Calculated properties

Calculations on Ni4In (space group Imma, #74) with PET-OMat-S (machine-learned potential) yield a Voigt–Reuss–Hill shear modulus of 47.20 GPa, a polycrystalline Young's modulus (Hill) of 129.0 GPa, an isotropic Poisson ratio (VRH) of 0.366, a longitudinal wave velocity of the polycrystalline aggregate of 4.936 km/s, a polycrystalline transverse sound velocity of 2.268 km/s and a Debye temperature (elastic) of 326.5 K.
Calculations on Ag2BiSbSe4 (space group Imma, #74) with PET-MAD-S 1.6 (machine-learned potential) yield a Voigt–Reuss–Hill shear modulus of 18.84 GPa, a polycrystalline Young's modulus (Hill) of 51.07 GPa, an isotropic Poisson ratio (VRH) of 0.355, a longitudinal wave velocity of the polycrystalline aggregate of 3.386 km/s, a polycrystalline transverse sound velocity of 1.604 km/s and a Debye temperature (elastic) of 185.1 K.
With PET-MAD-S 1.6 (machine-learned potential), we obtain for LaRuIrAsP (space group C222, #21) a Voigt–Reuss–Hill shear modulus of 39.19 GPa, a polycrystalline Young's modulus (Hill) of 105.3 GPa, a maximum zone-centre vibrational frequency of the computational cell of 396.0 1/cm, an energy relative to the C2221 ordering of 1.270 meV/atom, an isotropic Poisson ratio (VRH) of 0.344 and a longitudinal wave velocity of the polycrystalline aggregate of 4.164 km/s.
Calculations on Rb2SiSb2 (space group Ibam) with SevenNet-0+D3(BJ) (machine-learned potential) yield a Voigt–Reuss–Hill shear modulus of 6.35 GPa, a polycrystalline Young's modulus (Hill) of 16.27 GPa, an isotropic Poisson ratio (VRH) of 0.281, a longitudinal wave velocity of the polycrystalline aggregate of 2.323 km/s, a polycrystalline transverse sound velocity of 1.282 km/s and a Debye temperature (elastic) of 126.5 K.